Simulation summary

| compound | symmetry | functional | result |
|---|---|---|---|
| orthorhombic Sn$_{4}$SSe$_{2}$Te | Cmmm | PET-OMat-S (machine-learned potential) | volume of the conventional unit cell (16 atoms) 451.9 Å³ |
| hexagonal YHCl$_{2}$ | P6$_{3}$/mmc | rev-vdW-DF2 | volume of the conventional unit cell (Z = 2) 156.3 Å³ |
| monoclinic MgSn$_{2}$HgSe$_{4}$ | P2/m | PET-OMAD-S (machine-learned potential) | volume of the conventional unit cell 191.2 Å³; number of atoms in the cell 8 |
| tetragonal La$_{4}$Cu$_{2}$O$_{4}$Se$_{3}$ | I4/mmm | r²SCAN+rVV10 | volume of the conventional unit cell 489.6 Å³; number of formula units Z 2; volume per atom 18.83 Å³ |
| La4CoNi3O10 | P-1 | GGA-PBEsol | volume of the conventional unit cell 218.8 Å³; number of formula units Z 1 |
| tetragonal CsLi$_{2}$Br$_{3}$ | P-4m2 | HISS+SOC | volume of the conventional unit cell (6 atoms) 178.6 Å³; volume per atom 29.77 Å³ |
| monoclinic InGa$_{4}$P$_{2}$N$_{2}$Sb | Cm | GGA-PBEsol | volume of the conventional unit cell (Z = 2) 368.0 Å³ |
| Fe3Rh2Ga3 | R3m | r²SCAN | volume of the conventional unit cell (hexagonal axes) 313.9 Å³; number of atoms in the cell 24; volume per atom 13.08 Å³ |
| InAlSe3 | P61 | r²SCAN+rVV10 | volume of the conventional unit cell 796.5 Å³; number of atoms in the cell 30; volume per atom 26.55 Å³ |
| tetragonal Ag$_{2}$CdGeTe$_{4}$ | I-4 | r²SCAN+rVV10 | volume of the conventional unit cell 507.5 Å³; number of atoms in the cell 16 |
| rhombohedral CrVF$_{6}$ | R-3 | HSE | volume of the conventional unit cell (hexagonal axes, Z = 3) 305.6 Å³ |
| Al3Ga2PAs4 | Imm2 | GFN1-xTB (tight binding) | volume of the conventional unit cell 446.9 Å³; number of formula units Z 2; volume per atom 22.35 Å³ |
| rhombohedral GaInO$_{3}$ | R32 | GGA-PBEsol | volume of the conventional unit cell (hexagonal axes, Z = 6) 336.5 Å³ |
| tetragonal LaAg$_{2}$Al$_{2}$ | I4/mmm | HSE | volume of the conventional unit cell 216.4 Å³; number of formula units Z 2 |
| rhombohedral GeSi$_{4}$ | R-3m | GFN1-xTB (tight binding) | volume of the conventional unit cell (hexagonal axes) 672.4 Å³; number of formula units Z 6; volume per atom 22.41 Å³ |
| Au2In2Sb | P-3m1 | GGA-PBEsol | volume of the conventional unit cell 117.6 Å³; number of atoms in the cell 5 |